Calculated properties

Fe1 Hf2 P1 (space group P2_1/m) by r2SCAN with spin–orbit coupling -> magnetic anisotropy constant 2.06 MJ/m³, magnetic anisotropy energy 0.85 meV per magnetic atom
Ce1 La2 Se6 Tl3 (space group C2/m) by DFT-HSE06 -> calculated band gap 2.06 eV